Q: What does DFT-PBE give for dhcp Pd in P6_3/mmc?
A: The volume of the conventional unit cell (4 atoms) is 61.39 Å³.

Task: estimate the DFT-PBEsol result for Mg2Zn2STe3 in Pmm2.
Answer: volume of the conventional unit cell 223.0 Å³ and number of formula units Z 1

Task: estimate the DFT (LDA) result for Al1 Cu3 O6 Rh2 in C2/m.
Answer: volume of the conventional unit cell (Z = 2) 257.7 Å³ and volume per atom 10.74 Å³

Q: What does r2SCANh give for Ag1 F5 Mg1 in C2/c?
A: The volume of the conventional unit cell is 371.8 Å³ and the number of formula units Z is 4.